{"compound": "hexagonal intermetallic Hf3Zr3GaBi2", "space_group": "P-62m", "method": "r²SCAN", "cell volume V (9 atoms) [Å³]": 202.0, "volume per atom [Å³]": 22.45}
{"compound": "cubic CaF2", "method": "r²SCAN0", "cell volume V (12 atoms) [Å³]": 159.1, "volume per atom [Å³]": 13.26}
{"compound": "cubic intermetallic UMn", "space_group": "Fd-3m", "method": "r²SCAN", "cell volume V [Å³]": 267.7, "number of atoms in the cell": 16, "volume per atom [Å³]": 16.73}
{"compound": "orthorhombic Cd4ZnSe2Te3", "space_group": "Imm2", "method": "Stillinger-Weber (force field)", "cell volume V (20 atoms) [Å³]": 604.8}
{"compound": "rock-salt AgCl", "method": "PET-MAD-S 1.6+D3(BJ) (machine-learned potential)", "cell volume V [Å³]": 167.2, "number of formula units Z": 4}
{"compound": "tetragonal intermetallic TiPdRhGa", "space_group": "I-4m2", "method": "SOGGA", "cell volume V [Å³]": 112.2, "number of atoms in the cell": 8}
{"compound": "monoclinic indium telluride (InTe)", "space_group": "C2/m", "method": "SevenNet-0 (machine-learned potential)", "remark": "doubtful: it relaxed to a cell whose proportions differ from the given one's by over 8%", "cell volume V [Å³]": 249.0, "number of formula units Z": 4}
{"compound": "L12 ZnPt3", "space_group": "Pm-3m", "method": "MACE-MPA-0 (machine-learned potential)", "cell volume V [Å³]": 60.56, "number of atoms in the cell": 4}
{"compound": "Cr3Si-type Nb3Si", "method": "GGA-PBEsol", "cell volume V (Z = 2) [Å³]": 129.6}
{"compound": "LiCuMn2O6", "space_group": "Cm", "method": "r²SCAN+U", "cell volume V (Z = 2) [Å³]": 241.0, "volume per atom [Å³]": 12.05}
{"compound": "cubic tantalum germanide (TaGe)", "space_group": "F-43m", "method": "r²SCAN", "cell volume V (8 atoms) [Å³]": 196.4}
{"compound": "cubic intermetallic ScPtCuAl", "space_group": "F-43m", "method": "r²SCAN+D3(BJ)-ATM", "cell volume V (16 atoms) [Å³]": 243.4}
{"compound": "tetragonal intermetallic CaTi2In4", "space_group": "I4/mmm", "method": "OFR2", "cell volume V (Z = 2) [Å³]": 303.4}
{"compound": "MoSiP2S", "space_group": "P3m1", "method": "r²SCAN+rVV10", "cell volume V (5 atoms) [Å³]": 91.70}
{"compound": "Na2BaAs2", "space_group": "I4/mmm", "method": "r²SCAN", "cell volume V [Å³]": 270.6, "number of formula units Z": 2, "volume per atom [Å³]": 27.06}
{"compound": "hexagonal intermetallic NbCu5", "space_group": "P6322", "method": "PET-MAD-S 1.6 (machine-learned potential)", "cell volume V (Z = 2) [Å³]": 152.7}
{"compound": "mitrofanovite Pt3Te4", "space_group": "R-3m", "method": "PET-OMat-S (machine-learned potential)", "cell volume V (hexagonal axes) [Å³]": 521.6, "number of atoms in the cell": 21}
{"compound": "monoclinic tungsten niobium oxide (W3NbO8)", "space_group": "P2/m", "method": "GGA-PBE", "cell volume V [Å³]": 137.1, "number of atoms in the cell": 12}
{"compound": "rhombohedral lanthanum calcium titanium oxide (La2CaTiO6)", "space_group": "R-3", "method": "MACE-MPA-0 (machine-learned potential)", "cell volume V (hexagonal axes) [Å³]": 416.7, "number of formula units Z": 3, "volume per atom [Å³]": 13.89}
{"compound": "monoclinic intermetallic LuHfPd2", "space_group": "Pm", "method": "MACE-MPA-0 (machine-learned potential)", "cell volume V [Å³]": 79.94, "number of atoms in the cell": 4}
{"compound": "orthorhombic BaSbBr", "space_group": "Fdd2", "method": "GGA-PBEsol", "cell volume V [Å³]": 904.4, "number of atoms in the cell": 24}
{"compound": "monoclinic silver manganese gallium selenide (Ag2MnGaSe4)", "space_group": "C2", "method": "SevenNet-0 (machine-learned potential)", "cell volume V [Å³]": 412.9, "number of atoms in the cell": 16}
{"compound": "monoclinic intermetallic Ti4NbMo3Fe4", "space_group": "P2/m", "method": "GGA-PBEsol", "cell volume V [Å³]": 171.5, "number of atoms in the cell": 12}
{"compound": "trigonal Th3Sc3Zr4Pt7Au3Pb7Sn3", "space_group": "P3m1", "method": "r²SCAN+rVV10", "cell volume V (Z = 1) [Å³]": 675.3}